r2SCAN with HSE06 band edges predicts that the Laᵢ defect in La₄SiO₈ in No. 62 (remark: further charges may be stable) has a ZPL energy for hole capture by the +2 charge state of 3.91 eV, a Franck–Condon shift for hole capture at charge +2 of 0.70 eV, an emission peak energy for radiative hole capture in charge state +2 of 3.21 eV and a 300 K emission peak width (FWHM) for capture of a VBM hole by the +2 charge state of 0.52 eV.

r2SCAN+rVV10 with HSE06 band edges predicts that the Te_Hg defect in Hg₂BeTe₃ in No. 36 (remark: further charges may be stable) has a ZPL energy for hole capture by the -2 charge state of 0.86 eV, a Franck–Condon shift for hole capture at charge -2 of 0.28 eV, an average vibrational quantum for hole capture by a center of charge -2 of 14 meV, a lower-bound estimate of the Huang–Rhys parameter S for hole trapping in charge state -2 of 19.7, a classical NMP hole-capture barrier (initial charge state -2) of 0.29 eV and an emission peak energy for radiative hole capture in charge state -2 of 0.58 eV.

r2SCAN+rVV10 with HSE06 band edges predicts that the Fe_B defect in h-boron nitride has a ZPL energy for hole capture by the -1 charge state of 3.73 eV, a Franck–Condon shift for hole capture at charge -1 of 0.51 eV, an average vibrational quantum for hole capture by a center of charge -1 of 105 meV, a classical NMP hole-capture barrier (initial charge state -1) of 5.08 eV, an emission peak energy for radiative hole capture in charge state -1 of 3.22 eV and a 300 K emission peak width (FWHM) for capture of a VBM hole by the -1 charge state of 0.55 eV.

r2SCAN with HSE06 band edges predicts that Ni on Zn's site in AgZn2GaO4 in I-42m (remark: further charges may be stable) has a ZPL energy for hole capture by the 0 charge state of 0.86 eV, a Franck–Condon shift for hole capture at charge 0 of 0.32 eV, an average vibrational quantum for hole capture by a center of charge 0 of 33 meV, a lower-bound estimate of the Huang–Rhys parameter S for hole trapping in charge state 0 of 9.8, a classical NMP hole-capture barrier (initial charge state 0) of 0.22 eV and an emission peak energy for radiative hole capture in charge state 0 of 0.53 eV.

r2SCAN with HSE06 band edges gives the F_O defect in Sr₂Zr₃O₈ in No. 12 (8j site at (0.1, 0.22, 0.89)) (remark: further charges may be stable) a ZPL energy for hole capture by the 0 charge state of 4.78 eV, a Franck–Condon shift for hole capture at charge 0 of 1.09 eV, an average vibrational quantum for hole capture by a center of charge 0 of 63 meV, a lower-bound estimate of the Huang–Rhys parameter S for hole trapping in charge state 0 of 17.4, a classical NMP hole-capture barrier (initial charge state 0) of 3.12 eV and an emission peak energy for radiative hole capture in charge state 0 of 3.69 eV.

r2SCAN with HSE06 band edges predicts that Co on Sc's site in YSc3O6 in P21/m (site 2e at 0.17 0.25 0.59) has a no-phonon line energy for electron trapping by the defect in charge state +1 of 3.13 eV, a relaxation energy for electron capture in charge state +1 of 0.65 eV, a mean energy of the phonons coupled to electron capture by a center of charge +1 of 70 meV, a Huang–Rhys factor (lower bound) for electron capture in the +1 charge state of 9.4, a classical barrier for electron capture by multiphonon emission at a center of charge +1 of 2.35 eV and a luminescence band maximum for radiative capture of an electron by the defect with charge +1 of 2.48 eV.

r2SCAN+rVV10 with HSE06 band edges gives the Biᵢ defect in BiCuO₂ in No. 11 (remark: further charges may be stable) a ZPL energy for hole capture by the -1 charge state of 1.46 eV, a Franck–Condon shift for hole capture at charge -1 of 0.41 eV, an average vibrational quantum for hole capture by a center of charge -1 of 26 meV, a classical NMP hole-capture barrier (initial charge state -1) of 0.67 eV, an emission peak energy for radiative hole capture in charge state -1 of 1.05 eV and a 300 K emission peak width (FWHM) for capture of a VBM hole by the -1 charge state of 0.36 eV.

r2SCAN with HSE06 band edges gives Se on Al's site in Al2Se3 in Cc (site 4a at 0 0.07 0) (remark: further charges may be stable) a ZPL energy for hole capture by the -3 charge state of 1.79 eV, a Franck–Condon shift for hole capture at charge -3 of 0.34 eV, an average vibrational quantum for hole capture by a center of charge -3 of 29 meV, a lower-bound estimate of the Huang–Rhys parameter S for hole trapping in charge state -3 of 11.8, a classical NMP hole-capture barrier (initial charge state -3) of 1.54 eV and an emission peak energy for radiative hole capture in charge state -3 of 1.45 eV.

r2SCAN+rVV10 with HSE06 band edges predicts that N on Se's site in Sr4Se3S in R-3m (site 6c at 0 0 0.25) has a no-phonon line energy for electron trapping by the defect in charge state 0 of 1.69 eV, a relaxation energy for electron capture in charge state 0 of 0.71 eV, a mean energy of the phonons coupled to electron capture by a center of charge 0 of 18 meV, a Huang–Rhys factor (lower bound) for electron capture in the 0 charge state of 38.8, a classical barrier for electron capture by multiphonon emission at a center of charge 0 of 0.33 eV and a luminescence band maximum for radiative capture of an electron by the defect with charge 0 of 0.97 eV.

r2SCAN with HSE06 band edges predicts that K on Ba's site in Ba3Sc4O9 in R-3m (site 6c at 0 0 0.42) (remark: further charges may be stable) has a no-phonon line energy for electron trapping by the defect in charge state 0 of 4.38 eV, a relaxation energy for electron capture in charge state 0 of 1.27 eV, a mean energy of the phonons coupled to electron capture by a center of charge 0 of 56 meV, a Huang–Rhys factor (lower bound) for electron capture in the 0 charge state of 22.7, a classical barrier for electron capture by multiphonon emission at a center of charge 0 of 1.89 eV and a luminescence band maximum for radiative capture of an electron by the defect with charge 0 of 3.10 eV.

r2SCAN with HSE06 band edges gives the v_Y defect in Y₂O₂(O₂) in No. 12 (remark: further charges may be stable) a no-phonon line energy for electron trapping by the defect in charge state -2 of 3.36 eV, a relaxation energy for electron capture in charge state -2 of 1.34 eV, a mean energy of the phonons coupled to electron capture by a center of charge -2 of 87 meV, a Huang–Rhys factor (lower bound) for electron capture in the -2 charge state of 15.4, a classical barrier for electron capture by multiphonon emission at a center of charge -2 of 0.77 eV and a luminescence band maximum for radiative capture of an electron by the defect with charge -2 of 2.03 eV.

r2SCAN with HSE06 band edges gives interstitial H in type-II clathrate Ge in Fd-3m (remark: further charges may be stable) a ZPL energy for hole capture by the -1 charge state of 1.18 eV, a Franck–Condon shift for hole capture at charge -1 of 0.26 eV, an emission peak energy for radiative hole capture in charge state -1 of 0.92 eV and a 300 K emission peak width (FWHM) for capture of a VBM hole by the -1 charge state of 0.29 eV.

r2SCAN with HSE06 band edges gives the P_Si defect in CaTiSiO₅ (calcium titanium silicate) in No. 15 (remark: further charges may be stable) a ZPL energy for hole capture by the 0 charge state of 3.90 eV, a Franck–Condon shift for hole capture at charge 0 of 0.91 eV, an average vibrational quantum for hole capture by a center of charge 0 of 97 meV, a lower-bound estimate of the Huang–Rhys parameter S for hole trapping in charge state 0 of 9.4, a classical NMP hole-capture barrier (initial charge state 0) of 2.43 eV and an emission peak energy for radiative hole capture in charge state 0 of 2.98 eV.

r2SCAN with HSE06 band edges predicts that the v_O defect in BiMg₂O₂(PO₄) in No. 62 (crystallographic site 8d, x/a = 0.0, y/b = 0.5, z/c = 0.83) (remark: further charges may be stable) has a ZPL energy for hole capture by the 0 charge state of 2.64 eV, a Franck–Condon shift for hole capture at charge 0 of 1.15 eV, an average vibrational quantum for hole capture by a center of charge 0 of 43 meV, a classical NMP hole-capture barrier (initial charge state 0) of 0.48 eV, an emission peak energy for radiative hole capture in charge state 0 of 1.49 eV and a 300 K emission peak width (FWHM) for capture of a VBM hole by the 0 charge state of 0.64 eV.

r2SCAN with HSE06 band edges gives interstitial F in hexagonal RbMgF3 in P63/mmc a no-phonon line energy for electron trapping by the defect in charge state 0 of 5.99 eV, a relaxation energy for electron capture in charge state 0 of 2.18 eV, a mean energy of the phonons coupled to electron capture by a center of charge 0 of 55 meV, a Huang–Rhys factor (lower bound) for electron capture in the 0 charge state of 39.9 and a luminescence band maximum for radiative capture of an electron by the defect with charge 0 of 3.81 eV.

r2SCAN with HSE06 band edges predicts that interstitial Ti in TiSn2O4 in P42/mbc has a ZPL energy for hole capture by the +3 charge state of 1.33 eV, a Franck–Condon shift for hole capture at charge +3 of 0.62 eV, an average vibrational quantum for hole capture by a center of charge +3 of 62 meV, a lower-bound estimate of the Huang–Rhys parameter S for hole trapping in charge state +3 of 10.0 and an emission peak energy for radiative hole capture in charge state +3 of 0.72 eV.

r2SCAN with HSE06 band edges predicts that La on Nb's site in Ba2LaNbO6 in C2/m (remark: further charges may be stable) has a no-phonon line energy for electron trapping by the defect in charge state -1 of 3.25 eV, a relaxation energy for electron capture in charge state -1 of 0.47 eV, a mean energy of the phonons coupled to electron capture by a center of charge -1 of 61 meV, a Huang–Rhys factor (lower bound) for electron capture in the -1 charge state of 7.8, a classical barrier for electron capture by multiphonon emission at a center of charge -1 of 4.07 eV and a luminescence band maximum for radiative capture of an electron by the defect with charge -1 of 2.78 eV.

r2SCAN with HSE06 band edges gives the Y_Ba defect in BaY₄Si₅O₁₇ in No. 11 a ZPL energy for hole capture by the 0 charge state of 5.73 eV, a Franck–Condon shift for hole capture at charge 0 of 0.90 eV, an average vibrational quantum for hole capture by a center of charge 0 of 71 meV, a lower-bound estimate of the Huang–Rhys parameter S for hole trapping in charge state 0 of 12.7, a classical NMP hole-capture barrier (initial charge state 0) of 6.45 eV and an emission peak energy for radiative hole capture in charge state 0 of 4.83 eV.

r2SCAN with HSE06 band edges gives the Mg_Al defect in CaAl₂SiO₆ in No. 9 (site at 0.01 0.41 0.52, multiplicity 4, Wyckoff letter a) a no-phonon line energy for electron trapping by the defect in charge state 0 of 5.39 eV, a relaxation energy for electron capture in charge state 0 of 1.04 eV, a mean energy of the phonons coupled to electron capture by a center of charge 0 of 68 meV, a Huang–Rhys factor (lower bound) for electron capture in the 0 charge state of 15.2, a classical barrier for electron capture by multiphonon emission at a center of charge 0 of 4.54 eV and a luminescence band maximum for radiative capture of an electron by the defect with charge 0 of 4.35 eV.

r2SCAN+rVV10 with HSE06 band edges predicts that the Cd_Te defect in Cd₃BeTe₄ in No. 121 has a no-phonon line energy for electron trapping by the defect in charge state +1 of 1.14 eV, a relaxation energy for electron capture in charge state +1 of 0.65 eV, a mean energy of the phonons coupled to electron capture by a center of charge +1 of 16 meV, a Huang–Rhys factor (lower bound) for electron capture in the +1 charge state of 41.5, a classical barrier for electron capture by multiphonon emission at a center of charge +1 of 0.09 eV and a luminescence band maximum for radiative capture of an electron by the defect with charge +1 of 0.49 eV.

r2SCAN with HSE06 band edges gives the v_P defect in β-ruthenium tetraphosphide (atomic position 2i: 0.27, 0.43, 0.45) (remark: further charges may be stable) a ZPL energy for hole capture by the -1 charge state of 1.12 eV, a Franck–Condon shift for hole capture at charge -1 of 0.12 eV, an average vibrational quantum for hole capture by a center of charge -1 of 31 meV, a lower-bound estimate of the Huang–Rhys parameter S for hole trapping in charge state -1 of 3.7, a classical NMP hole-capture barrier (initial charge state -1) of 2.18 eV and an emission peak energy for radiative hole capture in charge state -1 of 1.00 eV.

r2SCAN with HSE06 band edges predicts that the Rh_Y defect in La₂YRhO₆ in No. 14 (remark: further charges may be stable) has a ZPL energy for hole capture by the -1 charge state of 2.10 eV, a Franck–Condon shift for hole capture at charge -1 of 0.67 eV, an average vibrational quantum for hole capture by a center of charge -1 of 40 meV, a lower-bound estimate of the Huang–Rhys parameter S for hole trapping in charge state -1 of 16.7, a classical NMP hole-capture barrier (initial charge state -1) of 0.76 eV and an emission peak energy for radiative hole capture in charge state -1 of 1.43 eV.

r2SCAN with HSE06 band edges predicts that the Oᵢ defect in ZrGeO₄ (zirconium germanate) in No. 88 has a no-phonon line energy for electron trapping by the defect in charge state +1 of 4.67 eV, a relaxation energy for electron capture in charge state +1 of 1.02 eV, a mean energy of the phonons coupled to electron capture by a center of charge +1 of 66 meV, a Huang–Rhys factor (lower bound) for electron capture in the +1 charge state of 15.5, a classical barrier for electron capture by multiphonon emission at a center of charge +1 of 3.24 eV and a luminescence band maximum for radiative capture of an electron by the defect with charge +1 of 3.65 eV.

HSE06 predicts that the Fᵢ defect in fluorite calcium fluoride has a no-phonon line energy for electron trapping by the defect in charge state 0 of 7.52 eV, a relaxation energy for electron capture in charge state 0 of 2.30 eV, a mean energy of the phonons coupled to electron capture by a center of charge 0 of 45 meV, a Huang–Rhys factor (lower bound) for electron capture in the 0 charge state of 50.7, a classical barrier for electron capture by multiphonon emission at a center of charge 0 of 2.95 eV and a luminescence band maximum for radiative capture of an electron by the defect with charge 0 of 5.21 eV.

r2SCAN+rVV10 with HSE06 band edges gives the Ce_Tl defect in Tl₃VSe₄ in No. 217 a no-phonon line energy for electron trapping by the defect in charge state +2 of 1.17 eV, a relaxation energy for electron capture in charge state +2 of 0.20 eV, a luminescence band maximum for radiative capture of an electron by the defect with charge +2 of 0.97 eV and a full width at half maximum of the emission band at room temperature for electron capture at charge +2 of 0.24 eV.

r2SCAN with HSE06 band edges gives the v_Ba defect in double perovskite Ba₂DySbO₆ (remark: further charges may be stable) a no-phonon line energy for electron trapping by the defect in charge state -1 of 4.83 eV, a relaxation energy for electron capture in charge state -1 of 0.98 eV, a mean energy of the phonons coupled to electron capture by a center of charge -1 of 50 meV, a Huang–Rhys factor (lower bound) for electron capture in the -1 charge state of 19.7, a classical barrier for electron capture by multiphonon emission at a center of charge -1 of 3.79 eV and a luminescence band maximum for radiative capture of an electron by the defect with charge -1 of 3.85 eV.

r2SCAN+rVV10 with HSE06 band edges predicts that Cr on In's site in In3AlAs4 in P-43m has a no-phonon line energy for electron trapping by the defect in charge state +1 of 0.73 eV, a relaxation energy for electron capture in charge state +1 of 0.20 eV, a mean energy of the phonons coupled to electron capture by a center of charge +1 of 23 meV, a Huang–Rhys factor (lower bound) for electron capture in the +1 charge state of 8.8, a classical barrier for electron capture by multiphonon emission at a center of charge +1 of 0.34 eV and a luminescence band maximum for radiative capture of an electron by the defect with charge +1 of 0.52 eV.

r2SCAN with HSE06 band edges predicts that the Cl_O defect in Lu₆WO₁₂ in No. 148 (Wyckoff site 18f, x = 0.03, y = 0.18, z = 0.89) (remark: further charges may be stable) has a ZPL energy for hole capture by the 0 charge state of 3.51 eV, a Franck–Condon shift for hole capture at charge 0 of 1.06 eV, an average vibrational quantum for hole capture by a center of charge 0 of 73 meV, a lower-bound estimate of the Huang–Rhys parameter S for hole trapping in charge state 0 of 14.5 and an emission peak energy for radiative hole capture in charge state 0 of 2.46 eV.

r2SCAN with HSE06 band edges predicts that the Sb_Al defect in alpha-alumina in No. 167 (remark: further charges may be stable) has a ZPL energy for hole capture by the 0 charge state of 4.18 eV, a Franck–Condon shift for hole capture at charge 0 of 1.33 eV, an average vibrational quantum for hole capture by a center of charge 0 of 76 meV, a lower-bound estimate of the Huang–Rhys parameter S for hole trapping in charge state 0 of 17.4, a classical NMP hole-capture barrier (initial charge state 0) of 1.52 eV and an emission peak energy for radiative hole capture in charge state 0 of 2.85 eV.

r2SCAN with HSE06 band edges predicts that the Mnᵢ defect in cubic yttrium oxide in No. 206 has a no-phonon line energy for electron trapping by the defect in charge state +3 of 3.88 eV, a relaxation energy for electron capture in charge state +3 of 1.75 eV, a mean energy of the phonons coupled to electron capture by a center of charge +3 of 58 meV and a Huang–Rhys factor (lower bound) for electron capture in the +3 charge state of 30.2.

r2SCAN with HSE06 band edges gives the Ti_Ga defect in wurtzite gallium nitride in No. 186 (remark: further charges may be stable) a ZPL energy for hole capture by the 0 charge state of 2.91 eV, a Franck–Condon shift for hole capture at charge 0 of 0.56 eV, an average vibrational quantum for hole capture by a center of charge 0 of 79 meV, a lower-bound estimate of the Huang–Rhys parameter S for hole trapping in charge state 0 of 7.1, a classical NMP hole-capture barrier (initial charge state 0) of 2.46 eV and an emission peak energy for radiative hole capture in charge state 0 of 2.35 eV.

r2SCAN with HSE06 band edges predicts that the N_O defect in CdZnO₂ in No. 33 (site at 0.1 0.14 0.41, multiplicity 4, Wyckoff letter a) has a ZPL energy for hole capture by the -1 charge state of 1.40 eV, a Franck–Condon shift for hole capture at charge -1 of 0.34 eV, an average vibrational quantum for hole capture by a center of charge -1 of 37 meV, a lower-bound estimate of the Huang–Rhys parameter S for hole trapping in charge state -1 of 9.3, a classical NMP hole-capture barrier (initial charge state -1) of 0.81 eV and an emission peak energy for radiative hole capture in charge state -1 of 1.05 eV.